Q: What does PBEsol+DMFT give for Cr₂In (I4/mmm)?
A: The electronic heat capacity coefficient γ is 9.906 mJ/(mol K²).

Task: estimate the r2SCAN, harmonic, at constant volume result for AgCu2PS4 (I-42m).
Answer: harmonic heat capacity at 298 K by r2SCAN 177.6 J/(mol K)

Task: estimate the r2SCAN+rVV10 result for Sr2ZnAsP (Cmc21).
Answer: vibrational entropy (50 K) 21.0 J/(mol K), vibrational entropy (100 K) 66.0 J/(mol K), vibrational entropy (200 K) 136.0 J/(mol K), vibrational entropy (298 K) 182.0 J/(mol K), vibrational entropy (600 K) 267.0 J/(mol K) and vibrational entropy (1000 K) 330.0 J/(mol K)

Task: estimate the r2SCAN+rVV10 result for Sr₃BiP (Pnma).
Answer: isochoric heat capacity (50 K) 62.5 J/(mol K), isochoric heat capacity (100 K) 96.5 J/(mol K), isochoric heat capacity (200 K) 115.5 J/(mol K), isochoric heat capacity (298 K) 120.5 J/(mol K), isochoric heat capacity (600 K) 123.5 J/(mol K) and isochoric heat capacity (1000 K) 124.5 J/(mol K)

Task: estimate the r²SCAN result for Zr₃TaFe₄ (P4/mmm).
Answer: energy above hull 119 meV/atom, cohesive energy 5.49 eV/atom, states at Fermi level 0.49 per eV per atom, unenhanced Sommerfeld coefficient 9.28 mJ/(mol K²), density 9.00 g/cm³ and formation energy with spin-orbit coupling -0.036 eV/atom

Q: What does r2SCAN+rVV10 give for Bi₂Po₃ (R3̄m)?
A: The energy above hull is 0.0 meV/atom, the cohesive energy is 2.65 eV/atom, the states at Fermi level is 0.002 per eV per atom, the unenhanced Sommerfeld coefficient is 0.020 mJ/(mol K²), the density is 9.43 g/cm³ and the formation energy with spin-orbit coupling is -0.074 eV/atom.

Task: estimate the PET-MAD, harmonic, on a structure that the potential relaxed and DFT didn't result for FeGa2S5 (Pmn21).
Answer: ratio of the lowest phonon gap's upper edge to its lower (1 if there is no gap) by a learned potential 1, zero-point energy by a learned potential 47.6 meV per atom and vibrational entropy at 298 K by a learned potential 199.2 J/(mol K)

Q: What does r²SCAN give for Ti₂NiAu (P4mm)?
A: The energy above hull is 83 meV/atom, the cohesive energy is 4.73 eV/atom, the states at Fermi level is 0.64 per eV per atom, the unenhanced Sommerfeld coefficient is 6.08 mJ/(mol K²), the density is 9.66 g/cm³ and the formation energy with spin-orbit coupling is -0.386 eV/atom.

Task: estimate the r2SCAN+rVV10 result for Ba₅RhBi₂ (Pbam).
Answer: energy above hull 0.0 meV/atom, cohesive energy 3.62 eV/atom, states at Fermi level 0.20 per eV per atom, unenhanced Sommerfeld coefficient 3.84 mJ/(mol K²), density 6.33 g/cm³ and formation energy with spin-orbit coupling -0.855 eV/atom

Q: What does r²SCAN give for Ti₃CSe₃ (P2₁/m)?
A: The energy above hull is 32 meV/atom, the cohesive energy is 5.40 eV/atom, the states at Fermi level is 0.29 per eV per atom, the unenhanced Sommerfeld coefficient is 4.69 mJ/(mol K²) and the density is 5.44 g/cm³.

Q: What does r²SCAN give for BaSr₂Ag₄ (Immm)?
A: The energy above hull is 6 meV/atom, the cohesive energy is 2.73 eV/atom, the states at Fermi level is 0.50 per eV per atom, the unenhanced Sommerfeld coefficient is 8.33 mJ/(mol K²) and the density is 5.71 g/cm³.

Q: What does r²SCAN give for Sr2GdIrO6 (P21/c)?
A: The energy above hull is 0.0 meV/atom, the cohesive energy is 5.74 eV/atom, the states at Fermi level is 0.31 per eV per atom, the unenhanced Sommerfeld coefficient is 7.4 mJ/(mol K²), the density is 7.38 g/cm³ and the formation energy with spin-orbit coupling is -2.576 eV/atom.

Q: What does PBEsol+DMFT give for SrLaNiO₄ (I4mm)?
A: The electronic heat capacity coefficient γ is 8.715 mJ/(mol K²).

Task: estimate the r²SCAN result for TiVGe (P4/nmm).
Answer: energy above hull 0.0 meV/atom, cohesive energy 5.05 eV/atom, states at Fermi level 0.55 per eV per atom, unenhanced Sommerfeld coefficient 3.87 mJ/(mol K²) and density 6.32 g/cm³

Q: What does r²SCAN give for cubic spinel germanium(IV) nitride (Ge3N4)?
A: The isochoric heat capacity (50 K) is 7.0 J/(mol K), the isochoric heat capacity (100 K) is 32.9 J/(mol K), the isochoric heat capacity (200 K) is 81.9 J/(mol K), the isochoric heat capacity (298 K) is 115.5 J/(mol K), the isochoric heat capacity (600 K) is 155.4 J/(mol K) and the isochoric heat capacity (1000 K) is 167.3 J/(mol K).

Q: What does PBEsol+DMFT give for Zr₂RuCo₃ (R3̄m)?
A: The electronic heat capacity coefficient γ is 22.188 mJ/(mol K²).

Task: estimate the r²SCAN result for Ba₂CuO₃ (Immm).
Answer: density at 300 K 6.19 g/cm³, static bulk modulus 91 GPa, bulk modulus at 0 K 89 GPa, bulk modulus at 300 K 86 GPa, heat capacity at constant pressure at 300 K 135.6 J/(mol K) and specific heat at 300 K 0.351 J/(g K)

Task: estimate the r²SCAN result for Sr₂Pd₃Ga₅ (Ibam).
Answer: energy above hull 11 meV/atom, cohesive energy 3.71 eV/atom, states at Fermi level 0.36 per eV per atom, unenhanced Sommerfeld coefficient 8.6 mJ/(mol K²) and density 7.03 g/cm³

Task: estimate the r²SCAN result for HfZrTiAl (I4̄m2).
Answer: energy above hull 72 meV/atom, cohesive energy 5.31 eV/atom, states at Fermi level 1.15 per eV per atom, unenhanced Sommerfeld coefficient 10.84 mJ/(mol K²), density 7.35 g/cm³ and formation energy with spin-orbit coupling -0.230 eV/atom

Task: estimate the r2SCAN+rVV10 result for a-As₃₈Ge₁₃Se₄₉ (remark: a learned potential made the glass).
Answer: vibrational entropy at 300 K 4.83 k_B per atom and zero-point energy 27.7 meV/atom

Q: What does PBEsol+DMFT give for Mo₂V₂STe₇ (P3m1) (ε_[0001] = +0.5%, uniaxial)?
A: The electronic heat capacity coefficient γ is 47.63 mJ/(mol K²).

Task: estimate the r2SCAN+rVV10 result for YSnSe (P4/nmm).
Answer: energy above hull 33 meV/atom, cohesive energy 4.92 eV/atom, states at Fermi level 0.36 per eV per atom, unenhanced Sommerfeld coefficient 2.58 mJ/(mol K²), density 6.33 g/cm³ and formation energy with spin-orbit coupling -1.420 eV/atom

Task: estimate the PBEsol+DMFT result for VCrIrSi (F4̄3m).
Answer: electronic heat capacity coefficient γ 5.296 mJ/(mol K²)

Task: estimate the r²SCAN result for Hf₂PdZnGe₂ (Pmc2₁).
Answer: energy above hull 62 meV/atom, cohesive energy 4.96 eV/atom, states at Fermi level 0.59 per eV per atom, unenhanced Sommerfeld coefficient 8.40 mJ/(mol K²), density 11.15 g/cm³ and formation energy with spin-orbit coupling -0.614 eV/atom

Q: What does r2SCAN+rVV10 give for Ag₂MgSnTe₄ (I4̄)?
A: The vibrational entropy (50 K) is 84.0 J/(mol K), the vibrational entropy (100 K) is 172.8 J/(mol K), the vibrational entropy (200 K) is 292.0 J/(mol K), the vibrational entropy (298 K) is 368.0 J/(mol K), the vibrational entropy (600 K) is 504.8 J/(mol K) and the vibrational entropy (1000 K) is 606.4 J/(mol K).

Task: estimate the r²SCAN result for MnPt₂Zn₈ (Immm).
Answer: energy above hull 42 meV/atom, cohesive energy 2.72 eV/atom, states at Fermi level 0.27 per eV per atom, unenhanced Sommerfeld coefficient 7.0 mJ/(mol K²), density 10.07 g/cm³ and formation energy with spin-orbit coupling -0.310 eV/atom

Q: What does PBEsol+DMFT give for HfRhPtMg (I4̄m2)?
A: The electronic heat capacity coefficient γ is 3.148 mJ/(mol K²).

Task: estimate the r²SCAN result for Ti2NiGe2 (C2/m).
Answer: energy above hull 84 meV/atom, cohesive energy 4.99 eV/atom, states at Fermi level 0.58 per eV per atom, unenhanced Sommerfeld coefficient 6.85 mJ/(mol K²) and density 6.75 g/cm³

Q: What does PBEsol+DMFT give for LaCoZn₃ (Pm3̄m) (under an applied pressure of 15 GPa)?
A: The electronic heat capacity coefficient γ is 13.960 mJ/(mol K²).

Q: What does r2SCAN+rVV10 give for amorphous 88.3TiO₂–11.7Ta₂O₅ (mol%) (remark: a learned potential made the glass)?
A: The vibrational entropy at 300 K is 2.12 k_B per atom and the zero-point energy is 74.1 meV/atom.

Q: What does r²SCAN give for Hf₅Ge₃ (P6₃/mcm)?
A: The specific heat at 300 K is 0.176 J/(g K) and the electrons part of heat capacity is 2.4 J/(mol K).

Q: What does r²SCAN give for SrFe₂Ga₃ (Cmcm)?
A: The energy above hull is 104 meV/atom, the cohesive energy is 3.54 eV/atom, the states at Fermi level is 0.49 per eV per atom, the unenhanced Sommerfeld coefficient is 6.90 mJ/(mol K²) and the density is 6.22 g/cm³.